{"compound": "MnPtFe6", "space_group": "P-6m2", "method": "MACE-MPA-0 (machine-learned potential)", "bulk modulus [GPa]": 116}